DFT results

At the r²SCAN level, Ga4AlN2As3 (R3m) (+2% uniaxial strain along [1-100], other dimensions held) shows a DOS near EF (about ±0.2 eV) of 0.060 states/eV per atom, an energy difference ΔE with respect to the unstrained lattice of 2.843 meV/atom and a σ (uniaxial, tension positive) of 2.371 GPa.

According to LDA, NbV4Rh (F-43m) has a DOS near EF (about ±0.2 eV) of 1.230 states/eV per atom.

At the HSE06 level, monoclinic PdTe5 (P2/m, monoclinic) ([100], [010] shear strain component = +3.6%) shows a DOS near EF (about ±0.2 eV) of 0.274 states/eV per atom, an energy difference ΔE with respect to the unstrained lattice of 2.973 meV/atom and a τ_shear of 0.836 GPa.

At the r2SCAN+SOC level, cubic IrMn3 (Pm-3n, cubic) (remark: not the ground state) shows a DOS near EF (about ±0.2 eV) of 1.107 states/eV per atom, a highest spin moment of any atom of 3.809 Bohr magnetons and a largest orbital moment magnitude on any atom of 0.055 Bohr magnetons. Experiment gives IrMn3 (phase not stated) an ordered moment of 2.6 μB (for Mn).

At the TM level, orthorhombic AlCuRu2 (Pmmm, orthorhombic) (same cell size and shape as Pt2CuAl) shows a DOS near EF (about ±0.2 eV) of 1.421 states/eV per atom and a mean carrier speed at the Fermi energy of 2.941 10⁵ m/s.

At the HSE06 level, L12 Ir3Ti (biaxial ε∥ = -1%, (001) plane) shows a DOS near EF (about ±0.2 eV) of 0.486 states/eV per atom, a mean carrier speed at the Fermi energy of 5.780 10⁵ m/s, an energy difference ΔE with respect to the unstrained lattice of 4.838 meV/atom and a ⟨σ∥⟩ (tension positive) of -5.638 GPa.

According to PBEsol, rhombohedral PdCoS3 (R3c, rhombohedral) has a DOS near EF (about ±0.2 eV) of 0.663 states/eV per atom.

At the HSE06 level, epsilon-Ti2N (P42/mnm, tetragonal) ([110], [001] shear strain component = +1.5%) shows a DOS near EF (about ±0.2 eV) of 0.356 states/eV per atom, an energy difference ΔE with respect to the unstrained lattice of 1.437 meV/atom and a τ_shear of 2.527 GPa.

At the r2SCAN+SOC level, orthorhombic Al4Pd2Cu (Cmmm, orthorhombic) shows a DOS near EF (about ±0.2 eV) of 0.259 states/eV per atom.

At the vdW-DF2 level, La4PdCuZn2 (P-6m2) shows a DOS near EF (about ±0.2 eV) of 1.306 states/eV per atom.

According to PBEsol, orthorhombic Al3Zr2 (Fdd2, orthorhombic) (biaxial ε∥ = -3%, (001) plane) has a DOS near EF (about ±0.2 eV) of 0.542 states/eV per atom, an energy difference ΔE with respect to the unstrained lattice of 26.62 meV/atom and a ⟨σ∥⟩ (tension positive) of -8.152 GPa.

At the r²SCAN level, orthorhombic Al4CuPdCa2 (Amm2, orthorhombic) shows a DOS near EF (about ±0.2 eV) of 0.385 states/eV per atom.

According to WC, monoclinic TiZrGe2Si2 (C2, monoclinic) has a DOS near EF (about ±0.2 eV) of 0.363 states/eV per atom.

According to PBEsol, hexagonal Pd2BaGe (P63/mmc, hexagonal) has a DOS near EF (about ±0.2 eV) of 0.624 states/eV per atom, an arithmetic mean of the Voigt and Reuss shear moduli of 23.99 GPa, a Hill-averaged Young's modulus of 64.44 GPa, a C11 of 135.9 GPa, a C12 of 66.22 GPa and a C13 of 34.61 GPa.

At the OFR2 level, ZrRuMnAl (F-43m) shows a DOS near EF (about ±0.2 eV) of 1.104 states/eV per atom, a mean carrier speed at the Fermi energy of 1.639 10⁵ m/s, a spin polarization ratio near the Fermi energy of -91.95 % and a highest spin moment of any atom of 2.141 Bohr magnetons.

According to r²SCAN, a (11-20) slab of rhombohedral Pb2CGe (R3m, rhombohedral) (6.1 Å thin film) has a DOS near EF (about ±0.2 eV) of 0.315 states/eV per atom.

At the r²SCAN level, cubic AuRuHfMg (F-43m, cubic) shows a DOS near EF (about ±0.2 eV) of 0.521 states/eV per atom, a mean carrier speed at the Fermi energy of 5.761 10⁵ m/s, a free-carrier plasma energy averaged over all directions of 5.460 eV and a direction-averaged ρλ of 10.70 10⁻¹⁶ Ω m².

According to r2SCAN+rVV10, a (100) slab of tetragonal Ru2NdGe2 (I4/mmm, tetragonal) (6.3 Å thin film) has a DOS near EF (about ±0.2 eV) of 0.669 states/eV per atom.

At the SCAN level, BaVNiP2 (I-4m2) (-2% biaxial strain in the (001) plane) shows a DOS near EF (about ±0.2 eV) of 0.360 states/eV per atom, a spin polarization ratio near the Fermi energy of 49.19 % and a highest spin moment of any atom of 1.208 Bohr magnetons.

According to OFR2, orthorhombic MoW4Ta3 (Pmm2, orthorhombic) has a DOS near EF (about ±0.2 eV) of 0.805 states/eV per atom.

According to optB88-vdW, WNiSi2 (Cm) has a DOS near EF (about ±0.2 eV) of 0.444 states/eV per atom and a mean carrier speed at the Fermi energy of 3.671 10⁵ m/s.

According to HSE06, the (11-20) surface of W4C3 (R-3m) (4.5 Å film) has a DOS near EF (about ±0.2 eV) of 0.402 states/eV per atom.

According to optB88-vdW, tetragonal TiYSb (P4/nmm, tetragonal) has a DOS near EF (about ±0.2 eV) of 1.020 states/eV per atom.

At the HSEsol+SOC level, trigonal Ga2CaSi2 (P-3m1, trigonal) shows a DOS near EF (about ±0.2 eV) of 0.118 states/eV per atom.